First-principles data

In experiments on Bi2Te3 (R-3m), the smallest direct gap is 0.18 eV. We ran HSE06 on Bi2Te3 (bismuth(III) telluride) (space group P-31c, no. 163) and found that its calculated least direct gap is 1.20 eV.